compound  symmetry  theory  result
Y3O2F5  Pnma  DFT-r2SCAN  hole effective mass along the a axis 0.94 m_0; hole effective mass along [001] 25 m_0
BiMnBr5  C2/c  r²SCAN+U+rVV10  effective mass of holes along c* 0.46 m_0; hole effective mass along the a axis 0.82 m_0; m_h* along b 11 m_0